{"compound": "HgAlGaS4", "space_group": "#3", "method": "DFT (PBEsol)", "unit-cell volume (14 atoms) [Å³]": 310.3}
{"compound": "GeSiO4", "space_group": "#20", "method": "DFT (PBE)", "cell volume [Å³]": 367.2, "number of atoms in the cell": 24}
{"compound": "monoclinic KClO3", "method": "DFT (PBEsol)", "cell volume [Å³]": 174.0, "number of formula units Z": 2}
{"compound": "MgScAlO4", "space_group": "Imma", "method": "DFT (r2SCAN)", "unit-cell volume [Å³]": 299.3, "number of formula units Z": 4}
{"compound": "Ba3GeS5", "space_group": "#62", "method": "revTPSS", "unit cell volume [Å³]": 994.0, "number of atoms in the cell": 36, "volume per atom [Å³]": 27.61}
{"compound": "BaSr2Sn3O9", "space_group": "#164", "method": "DFT (PBE)", "cell volume V (15 atoms) [Å³]": 210.7}
{"compound": "FeMo5Ge2", "space_group": "#115", "method": "DFT (r2SCAN)", "unit cell volume [Å³]": 117.6, "number of formula units Z": 1, "volume per atom [Å³]": 14.70}
{"compound": "CoSnF4", "space_group": "#2", "method": "r2SCAN+U", "conventional cell volume (Z = 2) [Å³]": 165.7}
{"compound": "W2CGe", "space_group": "#160", "method": "DFT (PBEsol)", "unit cell volume (hexagonal axes) [Å³]": 156.7, "number of formula units Z": 3, "volume per atom [Å³]": 13.06}
{"compound": "RbSm2CuS4", "space_group": "#63", "method": "hybrid DFT (HSE06)", "cell volume V [Å³]": 789.4, "number of atoms in the cell": 32}
{"compound": "ScZr2In3", "space_group": "#65", "method": "DFT (PBEsol)", "unit cell volume [Å³]": 255.7, "number of atoms in the cell": 12, "volume per atom [Å³]": 21.31}
{"compound": "TlNbO3", "space_group": "#160", "method": "r2SCAN+D3(BJ)", "cell volume V (hexagonal axes, 15 atoms) [Å³]": 205.1}
{"compound": "LuScTa2O8", "space_group": "#5", "method": "DFT (PBEsol)", "unit cell volume [Å³]": 272.0, "number of atoms in the cell": 24}
{"compound": "Ba2MnSbO6", "space_group": "#225", "method": "DFT (PBE)", "unit cell volume [Å³]": 543.2, "number of formula units Z": 4}
{"compound": "KInSe2", "space_group": "C2/c", "method": "DFT (r2SCAN)", "volume of the conventional unit cell [Å³]": 2058, "number of atoms in the cell": 64}
{"compound": "trigonal Se", "method": "PET-OMat-S+D3(BJ) (machine-learned potential)", "conventional cell volume (3 atoms) [Å³]": 75.89}